Calculated properties

| compound | space group | system | functional | Λ_median of heat-carrying phonons [nm] | v_median of heat-carrying phonons [km/s] | median heat-carrier lifetime [ps] |
|---|---|---|---|---|---|---|
| PbCdOCl2 | P21/c | at 300 K | DFT (r2SCAN) | 12 | 1.4 | 7.9 |
| Al2CO (aluminum monoxycarbide) | Pna21, #33 | calculated at 300 K | DFT (r2SCAN) | 41 | 4.9 | 8.1 |
| NaBa3BiO6 | R-3c, #167 | calculated at 600 K | DFT (r2SCAN) | 16 | 2.3 | 6.1 |
| La2ZnO4 | Pnma, #62 | calculated at 600 K | DFT (r2SCAN) | 24 | 2.3 | 9.0 |
| PdCrTiO6 | P42nm, #102 | calculated at 300 K | DFT (r2SCAN) | 20 | 3.8 | 3.3 |
| Sm3GaO6 | Cmc21, #36 | calculated at 600 K | DFT (r2SCAN) | 29 | 2.7 | 8.4 |
| SnGeTe3 | P-31m, #162 | calculated at 300 K | r2SCAN+rVV10 | 30 | 1.5 | 16 |
| AlPTe4 | P-42c, #112 | calculated at 300 K | r2SCAN+rVV10 | 15 | 1.4 | 10 |
| monoclinic silver(II) oxide | - | calculated at 300 K | DFT (r2SCAN) | 12 | 1.9 | 7.7 |
| Ca2PtGaO6 | P21/c, #14 | calculated at 300 K | DFT (r2SCAN) | 38 | 3.3 | 10 |
| NaP2 | C2/m, #12 | calculated at 600 K | DFT (r2SCAN) | 2.6 | 2.7 | 0.98 |
| MgSiAsP | I212121, #24 | calculated at 300 K | DFT (r2SCAN) | 200 | 3.3 | 52 |
| Ba2La3Si3O12F | P63/m | at 300 K | DFT (r2SCAN) | 46 | 2.7 | 16 |
| Zn(IO3)2 (zinc iodate) | P21, #4 | calculated at 300 K | DFT (r2SCAN) | 16 | 2.0 | 7.2 |
| ZrSiTe4 | Cmc21, #36 | calculated at 300 K | r2SCAN+rVV10 | 50 | 1.7 | 28 |
| TiMnCoSn | F-43m | at 600 K | DFT (r2SCAN) | 5.8 | 2.3 | 2.3 |